Simulation summary

cubic ScZn5 (F-43m) by GGA-PBEsol -> volume of the conventional unit cell 369.4 Å³, number of atoms in the cell 24
rhombohedral Ga5N3PSb (R3m) by HSE06 -> unit cell volume (hexagonal axes, Z = 3) 488.3 Å³, volume per atom 16.28 Å³